{"formula": "RbNa8Ag4", "sg": "I4/mmm", "xc": "r2SCAN", "total spin moment [μB/formula unit]": 0.00}
{"formula": "Au2 Mg1 O4", "sg": "I41/a, No. 88", "xc": "r²SCAN+rVV10", "total spin moment [μB/formula unit]": 0.00}
{"formula": "Mg2TaRu", "sg": "P4/nmm", "xc": "r2SCAN", "total spin moment [μB/formula unit]": 0.00}
{"formula": "Fe2 Ni1 Se3", "sg": "Pmmn, No. 59", "xc": "PBEsol", "magnetic moment per formula unit [μB]": 0.00}
{"formula": "HfTi2VO8", "sg": "Cmmm", "xc": "PBE", "remark": "another spin order may be lower", "magnetic moment per formula unit [μB]": 1.00}
{"formula": "Mg2 O1 S1", "sg": "Pmmn, No. 59", "xc": "r2SCAN", "net magnetic moment [μB per formula unit]": 0.00}
{"formula": "B1 Cl1 Cs1 H3 O3", "sg": "P3, No. 143", "xc": "r2SCAN", "total spin moment per formula unit [μB]": 0.00}
{"formula": "Nb3 W1", "sg": "Fm-3m, No. 225", "xc": "r2SCAN", "magnetic moment [μB per formula unit]": 0.00}